Calculated properties

Task: estimate the hybrid DFT (HSE06) result for SnAu₃P₇ (010) [P2₁/m, #11] (outermost layer a half-occupied layer of AuSnP, subsurface Au, from the bulk band edges).
Answer: surface ionization energy 4.7 eV

Task: estimate the r²SCAN+rVV10 result for CaS(100)/CaTe(100).
Answer: separation work 0.357 J m-2, d_min (film–substrate) 2.94 Å and interfacial dipole -0.194 eV

Task: estimate the r²SCAN+U result for Ba2Cu2SbO6 [C2/m].
Answer: shortest Cu–O bond length 1.90 Å, shortest Sb–O bond length 1.99 Å and shortest Ba–O bond length 2.71 Å

Q: What does DFT (r2SCAN) give for WFe14Ge [Cmmm]?
A: The W 5d PDOS per atom integrated over occupied states is 5.1, the occupied W 5d band center relative to the Fermi level is -3.42 eV, the Fe 3d PDOS per atom integrated over occupied states is 6.8, the occupied Fe 3d band center relative to the Fermi level is -2.49 eV, the Ge 4s PDOS per atom integrated over occupied states is 1.4 and the occupied Ge 4s band center relative to the Fermi level is -10.21 eV.